DFT results

SevenNet-l3i5+D3(BJ) (machine-learned potential) predicts that KNaHI (space group P4mm, No. 99) has a volume of the unit cell of 123.6 Å³ and a number of formula units Z of 1. BEEF-vdW predicts that CdSiAsN (space group I212121) has a volume of the unit cell of 296.9 Å³, a number of formula units Z of 4 and a volume per atom of 18.56 Å³. PET-OMAD-S (machine-learned potential) predicts that HfZr2Mg3 (space group I4/mmm) has a volume of the unit cell of 502.3 Å³ and a number of atoms in the cell of 24. PBE predicts that berlinite-type GaPO4 has a volume of the unit cell (Z = 3) of 244.7 Å³ and a volume per atom of 13.59 Å³. r²SCAN gives Mg2ZrSn2Se8 (space group P212121) a volume of the unit cell of 1368 Å³ and a number of formula units Z of 4. HISS gives Y3Fe2Zn (space group P4/mmm) (remark: doubtful) a volume of the unit cell of 139.6 Å³ and a number of formula units Z of 1. PBEsol gives K2AlF6 (space group P-3m1) a volume of the unit cell (9 atoms) of 125.1 Å³ and a volume per atom of 13.90 Å³. r²SCAN predicts that CoNb (space group P4/mmm, No. 123) has a volume of the unit cell (Z = 1) of 27.68 Å³. PBE predicts that BaY2ZnO5 (space group Pnma, No. 62) has a volume of the unit cell (Z = 4) of 509.0 Å³ and a volume per atom of 14.14 Å³. rVV10 gives Hf3S2Se2Te2 (space group P3m1) a volume of the unit cell of 238.8 Å³, a number of formula units Z of 1 and a volume per atom of 26.53 Å³. HSE06 predicts that Sc6CuTeSe (space group P-6, No. 174) has a volume of the unit cell (Z = 1) of 188.8 Å³. r²SCAN predicts that V10Si6B (space group P-31m, No. 162) has a volume of the unit cell (17 atoms) of 211.0 Å³. r²SCAN predicts that LaAuGe (space group P63mc) has a volume of the unit cell (Z = 2) of 143.6 Å³. PBE0 gives hexagonal Na3Sb a volume of the unit cell (8 atoms) of 233.2 Å³. OFR2 gives TiSi (space group P4/mmm) a volume of the unit cell of 28.34 Å³ and a number of formula units Z of 1. MACE-MPA-0 (machine-learned potential) gives HfPtSi2 (space group Pmn21, No. 31) a volume of the unit cell of 124.0 Å³, a number of atoms in the cell of 8 and a volume per atom of 15.50 Å³. BEEF-vdW predicts that VWGe4 (space group C2/m, No. 12) has a volume of the unit cell (12 atoms) of 182.0 Å³. r²SCAN gives TmRh3C (space group Pm-3m) a volume of the unit cell of 70.00 Å³ and a number of formula units Z of 1. PBE+D3 gives In2AuSb3 (space group Imm2, No. 44) a volume of the unit cell of 400.3 Å³ and a number of atoms in the cell of 12. r²SCAN gives In3SbTe2 (space group P-3m1, No. 164) a volume of the unit cell (Z = 1) of 176.3 Å³. r²SCAN predicts that Ca2MgGeS4 (space group P3m1, No. 156) has a volume of the unit cell (Z = 3) of 512.4 Å³ and a volume per atom of 21.35 Å³. CHGNet 0.3.0 (machine-learned potential) predicts that NbNi2 (space group P63/mmc, No. 194) has a volume of the unit cell of 156.1 Å³ and a number of atoms in the cell of 12. r²SCAN predicts that GaAl4 (space group R-3m, No. 166) has a volume of the unit cell (hexagonal axes) of 242.1 Å³, a number of formula units Z of 3 and a volume per atom of 16.14 Å³. PET-OMAD-S+D3(BJ) (machine-learned potential) predicts that Hf2ZrS6 (space group C2/m, No. 12) has a volume of the unit cell (Z = 2) of 365.6 Å³. PET-OMat-S (machine-learned potential) gives TiTaNbN3 (space group P3m1) a volume of the unit cell (Z = 1) of 63.00 Å³. LDA gives AgCuAl2Te4 (space group I-42m, No. 121) a volume of the unit cell of 446.0 Å³ and a number of formula units Z of 2. r²SCAN+rVV10 predicts that Li2Rh2C (space group P4/mmm, No. 123) has a volume of the unit cell of 63.00 Å³ and a number of formula units Z of 1. PBEsol gives ordered Al0.6In0.4N (space group R-3m, No. 166) a volume of the unit cell (hexagonal axes, 30 atoms) of 299.8 Å³. PBEsol predicts that Ti2NbCN2 (space group P3m1, No. 156) has a volume of the unit cell of 59.44 Å³ and a number of formula units Z of 1. r²SCAN+rVV10 gives NaHgAs7O18 (space group R3m, No. 160) a volume of the unit cell (hexagonal axes) of 914.5 Å³ and a number of atoms in the cell of 81. AM05 predicts that RbMgLiTe2 (space group I-4m2, No. 119) has a volume of the unit cell of 321.7 Å³ and a number of formula units Z of 2. PBEsol gives Al2SiSe (space group I-42d, No. 122) a volume of the unit cell of 373.7 Å³ and a number of atoms in the cell of 16.